Q: What does DFT (r2SCAN) give for AgHg3NbO12Ti3 in #148?
A: The density is 8.04 g/cm³, the energy above competing phases is 61 meV/atom and the cohesive energy is 5.02 eV/atom.

Task: estimate the DFT (r2SCAN) result for Cu12Au3Zn in P4/mmm.
Answer: states at Fermi level with spin-orbit coupling 0.28 per eV per atom

Q: What does r²SCAN+rVV10 give for I4LiPbRb in #11?
A: The band centre from the valence band top (filled shells, I 5p) is -1.21 eV.

Task: estimate the DFT (r2SCAN) result for CoCr2Sc in #51.
Answer: net moment 0.06 μB per atom

Q: What does DFT (r2SCAN) give for B2Ir3SiZr3 in #189?
A: The energy of formation is -0.96 eV per atom.

Q: What does r²SCAN+rVV10 give for Hf2KS4 in #10?
A: The states at Fermi level with spin-orbit coupling is 0.31 per eV per atom and the cohesive energy with spin-orbit coupling is 5.50 eV/atom.

Task: estimate the r²SCAN+U result for LiFePO4 in Cmcm.
Answer: mean Bader charge (Li) 0.91 e, mean Bader charge (Fe) 1.54 e, mean Bader charge (P) 3.87 e and mean Bader charge (O) -1.58 e

Q: What does DFT (r2SCAN) give for Ag3P7Sn in #11 (T/K = 300)?
A: The frequency below which heat is carried in 100 nm grains (50%) is 42 cm-1 and the frequency below which heat is carried in 100 nm grains (90%) is 140 cm-1.

Q: What does DFT (r2SCAN) give for Ni2PtZn in #119?
A: The electrons per atom (filled shells, Ni 3d) is 8.8, the band centre from the Fermi level (filled shells, Ni 3d) is -1.99 eV, the electrons per atom (filled shells, Pt 5d) is 9.2, the band centre from the Fermi level (filled shells, Pt 5d) is -3.77 eV, the electrons per atom (filled shells, Zn 3d) is 10 and the band centre from the Fermi level (filled shells, Zn 3d) is -7.40 eV.

Q: What does DFT (r2SCAN) give for InMg in #8?
A: The permittivity at 633 nm (ε1) is -38 and the permittivity at 633 nm (ε2) is 17.

Q: What does r²SCAN+U give for Bi2MnO8Sb in #65?
A: The mean Bader charge (Bi) is 2.33 e, the mean Bader charge (Mn) is 1.82 e, the mean Bader charge (Sb) is 3.03 e and the mean Bader charge (O) is -1.19 e.

Task: estimate the r²SCAN shifted to the HSE06 gap result for WSb2O6 in Aea2.
Answer: calculated onset above band gap 0.68 eV, onset of direct absorption at 10 per μm 3.56 eV, direct absorption at 589 nm 0.00 per μm and efficiency of an ideal solar cell 0.5 μm thick by direct absorption 3.5 %

Task: estimate the hybrid DFT (HSE06) result for O8SnTi3 in #3.
Answer: calculated least direct gap 4.20 eV

Q: What does r²SCAN+rVV10 give for Bi-2201 (Bi2CuO6Sr2) in #66?
A: The states at Fermi level with spin-orbit coupling is 0.13 per eV per atom.

Task: estimate the DFT (r2SCAN) result for PdZn5 in Pmmn.
Answer: nearest neighbours (Zn–Zn) 2.67 Å and nearest neighbours (Pd–Zn) 2.68 Å

Q: What does SOGGA give for Ag2RhSr4 in #12?
A: The density of states within about 0.2 eV of the Fermi level is 0.611 states/eV per atom.

Task: estimate the DFT (r2SCAN) result for FeZn3Zr4 in #123.
Answer: log moment slope with log volume 2.46 and hydrostatic bulk modulus 113 GPa

Q: What does DFT (r2SCAN) give for Ru2Y5 in #15?
A: The elastic constant (C46) is -1.7 GPa.

Task: estimate the DFT (r2SCAN) result for ThCu4Au in F-43m.
Answer: plasma frequency 4.17 eV, rms Fermi velocity 4.46 ×10⁵ m/s and resistivity times mean free path 13.2 ×10⁻¹⁶ Ω m²

Task: estimate the PBEsol+DMFT result for Co2Mo in #71 (+3% isotropic strain within the (001) plane).
Answer: largest lasting moment of a d shell in the paramagnet 0.474 μB, largest instantaneous moment of a d shell 1.783 μB and mass enhancement of the quasiparticles 1.770

Task: estimate the r²SCAN+rVV10 with HSE06 band edges result for KPrS2 (0001) (R-3m) on top of Al2O3 (0001) (R-3c) (remark: 4f levels left out).
Answer: valence offset (film less substrate) 2.71 eV and conduction offset (film less substrate) -2.41 eV

Task: estimate the r²SCAN+rVV10 result for Cs2HfI6 (cesium hexaiodohafnate) in #225.
Answer: rms displacement along one axis at 0 K (Cs) 0.056 Å, rms displacement along one axis at 0 K (Hf) 0.039 Å and rms displacement along one axis at 0 K (I) 0.051 Å

Q: What does r²SCAN+rVV10 give for C21H16O in P-1?
A: The energy above hull is 170 meV/atom, the cohesive energy is 5.35 eV/atom and the density is 1.34 g/cm³.

Task: estimate the r²SCAN+U result for Ba2GdO6Pu in #225.
Answer: volume 16.8 Å³ per atom

Task: estimate the BEEF-vdW result for a (100)-oriented surface of Mg5Zn4 in #139 (17.5 Å slab).
Answer: work function 3.77 eV

Q: What does r²SCAN+rVV10 with HSE06 band edges give for P-4m2 AlInAs2(100) [zincblende (110)] on Fd-3m Ge(100), fit 3?
A: The valence offset (film less substrate) is -0.659 eV and the conduction offset (film less substrate) is 0.0684 eV.

Task: estimate the DFT (r2SCAN) result for ZrTaCoNi3 in Cc.
Answer: density of states within about 0.4 eV of the Fermi level 1.012 states/eV per atom and energy relative to the R3m order 1.451 meV/atom

Task: estimate the r²SCAN + spin-orbit coupling result for FeRhF6 in R-3.
Answer: spin magnetisation 0.60 T

Task: estimate the DFT (r2SCAN) result for Sr2Pt4Si3 in I-4m2.
Answer: shear modulus 39.0 GPa, Young's modulus 105 GPa, Poisson ratio 0.35, density 9.85 g/cm³, hydrostatic bulk modulus 117 GPa and universal anisotropy index 0.44

Task: estimate the r²SCAN+rVV10 with HSE06 band edges result for a nitrogen-for-sulfur substitution in Ba3S2Se5Th in #44 (in the growth environment that most promotes this defect).
Answer: formation energy with Fermi level in mid gap 3.06 eV

Q: What does DFT (r2SCAN) give for ZnPd3O6 in Cmmm?
A: The distance to the next valence band is 0.95 eV.

Q: What does rev-vdW-DF2 give for CaPPd2Si in #107 (lattice fixed to that of CaPd2PAs)?
A: The density of states within about 0.2 eV of the Fermi level is 0.465 states/eV per atom.